DFT results

Q: What does hybrid DFT (HSE06) give for an antimony–fluorine defect pair (Sb_Si–F_i) in zinc blende Si0.5Ge0.5 (space group No. 216) (ordered alloy) (remark: Sb_Si–F_i(+2) can rearrange into a lower defect; at or just beyond a band edge in HSE06)?
A: The transition level above valence band (+2/0) is -0.04 eV and the transition level below conduction band (+2/0) is 1.13 eV.

Task: estimate the Boltzmann equation in r2SCAN result for NaMg3NbAs4 (space group P-43m) (temperature: 300).
Answer: mean lattice thermal conductivity at 300 K by the Boltzmann equation in r2SCAN 5.12 W/(m K), lattice thermal conductivity in its worst direction at 300 K by the Boltzmann equation in r2SCAN 5.12 W/(m K), ratio of the best direction's lattice thermal conductivity to the worst's at 300 K by the Boltzmann equation in r2SCAN 1.00, mean width of the phonons, as a share of their frequency, at 300 K by the Boltzmann equation in r2SCAN 2.07 % and share of the lattice thermal conductivity that is tunnelling between modes at 300 K by the Boltzmann equation in r2SCAN 2.49 %